Calculated properties

r2SCAN gives MnSc$_{3}$C$_{4}$ in Immm a magnetic moment of 0.00 μB/formula unit.